AgCuIn2S4 (Ama2) by MACE-MPA-0 (machine-learned potential) => unit-cell volume (32 atoms) 751.1 Å³
Zr2ON2 (C2/m) by r²SCAN+rVV10 => cell volume (30 atoms) 363.0 Å³, volume per atom 12.10 Å³
Mg4SiGeSe8 (F-43m) by PBEsol => unit cell volume 1255 Å³, number of atoms in the cell 56
PbSi6 (P2_1/m) by r²SCAN => unit cell volume 1561 Å³, number of atoms in the cell 70